Calculations on L12 ZnCu3 (spin-orbit: if heavy) with phonons alone in r2SCAN, at 300 K yield a phonon-limited resistivity at 300 K of 3.02 μΩ cm and a mean free path of electrons at 300 K in r2SCAN, with any correction for spin-orbit coupling of 24.3 nm.